Ba$_2$SrMg$_2$Sb$_4$ (C2/m)
functional: GGA-PBEsol
volume of the unit cell: 590.5 Å³
number of atoms in the cell: 18

Zr4ZnIn (C2/m)
functional: MACE-MPA-0 (machine-learned potential)
cell volume (Z = 2): 258.4 Å³

NiMnF6 (Pn-3)
functional: r2SCAN+U
cell volume V (Z = 4): 389.4 Å³

Ba6BiAs2P (P21/c)
functional: r2SCAN+rVV10
unit-cell volume (20 atoms): 857.8 Å³

BiThN$_2$I (Cmcm)
functional: r2SCAN+rVV10
conventional cell volume: 452.0 Å³
number of atoms in the cell: 20

BaPtCuGe$_2$ (I$\bar{4}$m2)
functional: DFT-LDA
unit cell volume: 201.5 Å³
number of formula units Z: 2

Ra2ZrTaO6 (Fm-3m)
functional: r2SCAN meta-GGA
conventional cell volume (Z = 4): 588.8 Å³
volume per atom: 14.72 Å³

Cu$_2$B$_2$SSe$_3$ (P1)
functional: r2SCAN meta-GGA
cell volume: 258.5 Å³
number of atoms in the cell: 16